Simulation summary

| compound | symmetry | theory | electronic heat capacity coefficient γ [mJ/(mol K²)] |
|---|---|---|---|
| Ti3MnFe2 | P4/mmm | PBEsol+DMFT | 22.110 |